First-principles data

When hcp Ru is calculated with PBEsol, the softest optical mode frequency at q = 0 (negative if unstable) is 196.4 cm-1, the mean coefficient of linear thermal expansion at T = 300 K is 5.774 ppm/°C, the linear thermal expansion coefficient perpendicular to the c axis at 300 K is 5.195 ppm/°C, the α_c at 300 K is 6.931 ppm/°C, the macroscopic Grüneisen parameter at 300 K is 2.061 and the molar heat capacity at constant pressure and 300 K is 23.77 J/(mol K). In experiments on it, the linear thermal expansion coefficient is 6.4 10⁻⁶/K (298 K), the linear thermal expansion coefficient is 6.7 10⁻⁶/K (hcp, in the basal plane, 300 K), the linear thermal expansion coefficient is 8.8 10⁻⁶/K (hexagonal, along c, 323 K) and the heat capacity is 24.2 J/(mol K) (298 K). When Au2O3 in Fdd2, No. 43 is calculated with PBEsol, the softest optical mode frequency at q = 0 (negative if unstable) is 88.64 cm-1, the mean coefficient of linear thermal expansion at T = 300 K is 5.492 ppm/°C, the macroscopic Grüneisen parameter at 300 K is 0.592, the molar heat capacity at constant pressure and 300 K is 95.85 J/(mol K) and the entropy S at T = 298.15 K is 108.80 J/(mol K). In experiments on it, the heat capacity is 114 J/(mol K) (298 K) and the standard entropy is 125.5 J/(mol K) (298 K). When TaNi2Si2 in I4/mmm is calculated with PET-OMAD-S (machine-learned potential), the softest optical mode frequency at q = 0 (negative if unstable) is 137.7 cm-1, the mean coefficient of linear thermal expansion at T = 300 K is 8.521 ppm/°C, the macroscopic Grüneisen parameter at 300 K is 1.827, the molar heat capacity at constant pressure and 300 K is 109.40 J/(mol K) and the entropy S at T = 298.15 K is 132.00 J/(mol K). We ran PBEsol on AlTiHf2C4 in Pmmm, No. 47 and found that its softest optical mode frequency at q = 0 (negative if unstable) is 127.9 cm-1, its mean coefficient of linear thermal expansion at T = 300 K is 7.570 ppm/°C, its macroscopic Grüneisen parameter at 300 K is 1.859, its molar heat capacity at constant pressure and 300 K is 154.16 J/(mol K) and its entropy S at T = 298.15 K is 145.60 J/(mol K). When ordered CuIn0.5Al0.5Se2 in I-4, No. 82 is calculated with PET-OMAD-S (machine-learned potential), the softest optical mode frequency at q = 0 (negative if unstable) is 54.33 cm-1, the mean coefficient of linear thermal expansion at T = 300 K is 6.690 ppm/°C, the macroscopic Grüneisen parameter at 300 K is 0.754, the molar heat capacity at constant pressure and 300 K is 94.36 J/(mol K) and the entropy S at T = 298.15 K is 148.40 J/(mol K). When TiSiN2O in Cc, No. 9 is calculated with PBEsol, the softest optical mode frequency at q = 0 (negative if unstable) is 141.2 cm-1, the average high-frequency dielectric constant is 4.826, the mean coefficient of linear thermal expansion at T = 300 K is -2.067 ppm/°C, the macroscopic Grüneisen parameter at 300 K is -0.355, the molar heat capacity at constant pressure and 300 K is 79.60 J/(mol K) and the entropy S at T = 298.15 K is 70.90 J/(mol K). We ran PBEsol on ScAsO4 in P21/c, No. 14 and found that its softest optical mode frequency at q = 0 (negative if unstable) is 104.2 cm-1, its average high-frequency dielectric constant is 4.996, its mean coefficient of linear thermal expansion at T = 300 K is 3.585 ppm/°C, its macroscopic Grüneisen parameter at 300 K is 0.720, its molar heat capacity at constant pressure and 300 K is 108.42 J/(mol K) and its entropy S at T = 298.15 K is 95.58 J/(mol K). We ran PBEsol on ordered Sn0.25Si0.75 in Fmm2, No. 42 and found that its softest optical mode frequency at q = 0 (negative if unstable) is 90.40 cm-1, its mean coefficient of linear thermal expansion at T = 300 K is 2.588 ppm/°C, its macroscopic Grüneisen parameter at 300 K is 0.370, its molar heat capacity at constant pressure and 300 K is 21.40 J/(mol K) and its entropy S at T = 298.15 K is 26.32 J/(mol K). We ran r²SCAN on In2GaAl2P5 in I-4m2 and found that its softest optical mode frequency at q = 0 (negative if unstable) is 60.61 cm-1, its mean coefficient of linear thermal expansion at T = 300 K is 3.795 ppm/°C, its macroscopic Grüneisen parameter at 300 K is 0.573, its molar heat capacity at constant pressure and 300 K is 216.4 J/(mol K) and its entropy S at T = 298.15 K is 265.3 J/(mol K). When TiW3 in Pm-3n, No. 223 is calculated with PBEsol, the softest optical mode frequency at q = 0 (negative if unstable) is 93.74 cm-1, the mean coefficient of linear thermal expansion at T = 300 K is 5.477 ppm/°C, the macroscopic Grüneisen parameter at 300 K is 1.700, the molar heat capacity at constant pressure and 300 K is 97.16 J/(mol K) and the entropy S at T = 298.15 K is 134.96 J/(mol K). We ran PBEsol on GeSi5 in Imm2 and found that its softest optical mode frequency at q = 0 (negative if unstable) is 113.1 cm-1, its mean coefficient of linear thermal expansion at T = 300 K is 2.861 ppm/°C, its macroscopic Grüneisen parameter at 300 K is 0.462, its molar heat capacity at constant pressure and 300 K is 123.12 J/(mol K) and its entropy S at T = 298.15 K is 129.78 J/(mol K). When Hf3TiO8 in P-43m is calculated with r²SCAN, the softest optical mode frequency at q = 0 (negative if unstable) is 103.3 cm-1, the mean coefficient of linear thermal expansion at T = 300 K is 6.759 ppm/°C, the macroscopic Grüneisen parameter at 300 K is 1.726, the molar heat capacity at constant pressure and 300 K is 225.2 J/(mol K) and the entropy S at T = 298.15 K is 223.1 J/(mol K). When MgCaSi in Pnma, No. 62 is calculated with r²SCAN, the softest optical mode frequency at q = 0 (negative if unstable) is 125.5 cm-1, the mean coefficient of linear thermal expansion at T = 300 K is 14.18 ppm/°C, the macroscopic Grüneisen parameter at 300 K is 1.367, the molar heat capacity at constant pressure and 300 K is 69.81 J/(mol K) and the entropy S at T = 298.15 K is 82.38 J/(mol K). We ran PBEsol on NbAlBa2O6 in P4/mmm, No. 123 and found that its softest optical mode frequency at q = 0 (negative if unstable) is 59.15 cm-1, its mean coefficient of linear thermal expansion at T = 300 K is 10.95 ppm/°C, its macroscopic Grüneisen parameter at 300 K is 2.089, its molar heat capacity at constant pressure and 300 K is 205.7 J/(mol K) and its entropy S at T = 298.15 K is 214.4 J/(mol K). We ran PBEsol on ordered Sn0.125Si0.875 in R3, No. 146 and found that its softest optical mode frequency at q = 0 (negative if unstable) is 83.70 cm-1, its molar heat capacity at constant pressure and 300 K is 21.24 J/(mol K) and its entropy S at T = 298.15 K is 25.57 J/(mol K). We ran PET-OMAD-S (machine-learned potential) on hexagonal ZnSe (at 2 GPa) and found that its softest optical mode frequency at q = 0 (negative if unstable) is 48.97 cm-1, its mean coefficient of linear thermal expansion at T = 300 K is 3.854 ppm/°C, its linear thermal expansion coefficient perpendicular to the c axis at 300 K is 3.421 ppm/°C, its α_c at 300 K is 4.720 ppm/°C, its macroscopic Grüneisen parameter at 300 K is 0.458 and its molar heat capacity at constant pressure and 300 K is 47.18 J/(mol K). In experiments on ZnSe (F-43m) at ambient pressure, the linear thermal expansion coefficient is 7 10⁻⁶/K (298 K, approximate value), the linear thermal expansion coefficient is 7.6 10⁻⁶/K (300 K), the linear thermal expansion coefficient is 7.1 10⁻⁶/K (300 K), the Grüneisen parameter is 0.75 (high-temperature value, thermal expansion) and the heat capacity is 49 J/(mol K) (polycrystal, CVD).